{"formula": "Dy2VO5", "sg": "Pnma", "xc": "r²SCAN+U", "remark": "4f moments left out", "maximum atomic magnetic moment μ_max [μB]": 0.72, "saturation magnetization [T]": 0.00, "min(E_non-FM) − EFM [meV per magnetic atom]": -4}
{"formula": "Ba8AgIn2", "sg": "C2/m", "xc": "r2SCAN", "ρλ along the worst axis [×10⁻¹⁶ Ω m²]": 135}
{"formula": "ScZnGa", "sg": "P-62m", "xc": "PET-OMat-S (machine-learned potential)", "remark": "without LO-TO splitting", "highest-frequency Γ mode without LO–TO splitting [cm⁻¹]": 236}
{"formula": "AuGeS", "sg": "Pmn21", "xc": "r2SCAN", "average imaginary part of the interband relative permittivity (800–2500 nm)": 14}
{"formula": "K2NiF4-type Ba2RuO4(101) surface", "case": "terminated by a half layer of O, with Ba beneath", "xc": "r2SCAN", "electron work function [eV]": 2.12}
{"formula": "SrIrPdGa2", "sg": "P4/nmm", "xc": "r2SCAN", "real relative permittivity (n² − k²) at 633 nm": -9.6, "ε2 at 633 nm": 19}
{"formula": "LuPd2Si", "sg": "Pnma", "case": "(100) surface, 7.1 Å film", "xc": "HSE06", "remark": "doubtful: it includes the strain energy of another functional's geometry", "surface energy γ [J/m^2]": 1.80}
{"formula": "Ce2PtIn8", "sg": "P4/mmm", "case": "dilute Nb dopant", "xc": "r2SCAN", "remark": "it replaces Pt; with a chemical potential of -2.02 eV for the replaced atom", "enthalpy of dissolution of the solute from its elemental form [eV]": 0.52}
{"formula": "Nb3V3Pt2(10-10) surface", "sg": "R32", "case": "d_slab = 10.1 Å", "xc": "HSE06", "calculated energy gap [eV]": 0.00}
{"formula": "RbMnCl2F", "sg": "P4/mmm", "xc": "r²SCAN+U", "Néel transition temperature [K]": 77, "molecular-field ordering temperature [K]": 113, "Weiss constant θ [K]": -130, "spin wave (SW) bandwidth WSW [meV]": 12, "fastest spin-wave speed [km s⁻¹]": 5.8, "smallest spin wave velocity [km s⁻¹]": 3.2}
{"formula": "La4AgGa3", "sg": "P4/mmm", "xc": "r2SCAN", "DOS(EF) [per eV per atom]": 0.69}
{"formula": "SrBi2ScO6", "sg": "R3", "xc": "r2SCAN", "abs(m_spin) on O (SOC) [μB]": 0.13, "total spin mag. moment incl. SO coupling [μB per formula unit]": 0.97}
{"formula": "Mg2Si2As3P", "sg": "C2", "case": "Mg vacancy", "xc": "r²SCAN with HSE06 band edges", "(0/-) CTL above the VBM [eV]": 0.52, "(0/-) CTL below the CBM [eV]": 1.31, "(-/2-) CTL above the VBM [eV]": 0.65, "(-/2-) CTL below the CBM [eV]": 1.19}
{"formula": "N", "sg": "P42/mnm", "case": "at 2 GPa", "xc": "CHGNet 0.3.0+D3(BJ) (machine-learned potential)", "lowest zone-center optical phonon frequency (negative if imaginary) [cm⁻¹]": -46.98}
{"formula": "C13H11CdNO7", "sg": "P-1", "xc": "r²SCAN+rVV10", "C 2p orbital occupancy per atom": 2.6, "occupied C 2p band center relative to the valence band maximum [eV]": -5.19, "O 2p orbital occupancy per atom": 4.9, "occupied O 2p band center relative to the valence band maximum [eV]": -3.63}
{"formula": "C20H8N2S4", "sg": "P21", "case": "at 4.5 GPa", "xc": "PET-OMAD-S+D3(BJ) (machine-learned potential)", "lowest zone-center optical phonon frequency (negative if imaginary) [cm⁻¹]": 15.31}
{"formula": "Cd4PbS3Se2", "sg": "Imm2", "xc": "MGGAC", "calculated minimum direct energy gap [eV]": 2.358}
{"formula": "BaCd2SbP", "sg": "P3m1", "xc": "r²SCAN+rVV10", "Sb 5p orbital occupancy per atom": 4.8, "centroid of the occupied Sb 5p PDOS (EF = 0) [eV]": -2.25, "P 3p orbital occupancy per atom": 4.7, "centroid of the occupied P 3p PDOS (EF = 0) [eV]": -2.65}
{"formula": "GaCrNbO6", "sg": "P42nm", "xc": "r²SCAN+U", "calculated minimum direct band gap [eV]": 0.51}
{"formula": "BaZn2F6", "sg": "P-31m", "xc": "r2SCAN", "B0 [GPa]": 67}
{"formula": "HgZn2Te3", "sg": "Imm2", "xc": "HSE06", "formation enthalpy [eV per atom]": -0.50}
{"formula": "CoNi3Si2", "sg": "Ibam", "xc": "r2SCAN", "formation enthalpy [eV per atom]": -0.37}
{"formula": "wollastonite (CaSiO3)", "sg": "P-1", "case": "native Si interstitial", "xc": "r²SCAN with HSE06 band edges", "number of unpaired electrons in the +4 charge state": 0.00, "number of unpaired electrons in the +2 charge state": 0.00, "number of unpaired electrons in the +1 charge state": 1, "number of unpaired electrons in the 0 charge state": 0.00, "number of unpaired electrons in the -1 charge state": 1, "number of unpaired electrons in the -2 charge state": 0.00}
{"formula": "C6H17Ag2N3O5S2", "sg": "P21", "xc": "r²SCAN+rVV10", "ΔE_hull [meV/atom]": 98, "cohesive energy [eV per atom]": 4.12, "theoretical density [g cm⁻³]": 2.46}
{"formula": "Magnéli phase V5O9", "sg": "P-1", "xc": "r²SCAN+U+rVV10", "modulus of rigidity [GPa]": 90, "modulus of elasticity [GPa]": 235}
{"formula": "Rb2LuSbTe4", "sg": "P2/m", "xc": "optB88-vdW", "remark": "doubtful", "hole eff. mass (directional harmonic avg.) [m_0]": 0.587}
{"formula": "substitutional Al on Ge or Si sites at the Si0.5Ge0.5/Si(110) interface", "case": "1.19×10¹⁴ atoms/cm²", "xc": "r2SCAN", "remark": "the alloy is an ordered stand-in", "E_seg (from bulk Si) [eV]": -0.30, "bulk-to-interface segregation energy ΔE_seg (Si0.5Ge0.5 bulk reference) [eV]": 0.04, "impurity energy in bulk Si0.5Ge0.5 relative to bulk silicon [eV]": -0.34}
{"formula": "Y2RuIrGa", "sg": "Imm2", "xc": "r2SCAN", "calculated energy gap [eV]": 0.00}
{"formula": "Dy2Mn3Si5", "sg": "P4/mnc", "xc": "r2SCAN", "DOS(EF) [per eV per atom]": 0.40}
{"formula": "PmUSn3", "sg": "Pmma", "xc": "r2SCAN", "remark": "4f moments left out", "maximum atomic magnetic moment μ_max [μB]": 2.56, "saturation magnetization [T]": 0.00, "abs(P(EF)) [%]": 0.00}
{"formula": "C5H11IN2OS", "sg": "P-1", "xc": "r²SCAN+rVV10", "density-of-states mass of conduction electrons [m_0]": 6.8, "electron effective density of states (Nc) at room temperature [cm^-3]": 4.5e+20, "energy of the next conduction band above the lowest one [eV]": 0.19, "hole eff. mass [m_0]": 7.6, "hole DOS effective mass [m_0]": 8.2, "Nv at room temperature [cm^-3]": 5.9e+20}
{"formula": "NbNi3 on AlGaAs2(110)", "xc": "r2SCAN", "interfacial energy σ [J/m^2]": 1.13}